* Cd$_{4}$S$_{2}$SeTe in Pmmm: r2SCAN unit-cell volume 184.9 Å³, number of formula units Z 1
* Ag$_{3}$CuSe$_{2}$ in Ibam: r2SCAN unit cell volume 488.6 Å³, number of atoms in the cell 24, volume per atom 20.36 Å³
* GeBi$_{2}$Te$_{4}$ in R$\bar{3}$m: r2SCAN+rVV10 volume of the unit cell (hexagonal axes) 682.5 Å³, number of formula units Z 3, volume per atom 32.50 Å³
* SnGeSSe in P3m1: LDA unit cell volume (4 atoms) 93.95 Å³, volume per atom 23.49 Å³
* TaNi$_{2}$Si$_{2}$ in I4/mmm: PET-OMat-S (machine-learned potential) unit cell volume (10 atoms) 128.8 Å³, volume per atom 12.88 Å³
* SnGeSi$_{6}$ in P$\bar{4}$2m: PW91 volume of the unit cell 180.2 Å³, number of formula units Z 1
* MgVI$_{4}$ in R$\bar{3}$m: r2SCAN+D3(BJ) conventional cell volume (hexagonal axes) 600.6 Å³, number of atoms in the cell 18
* MgScAlO$_{4}$ in Imma: HSE06 unit cell volume 298.8 Å³, number of atoms in the cell 28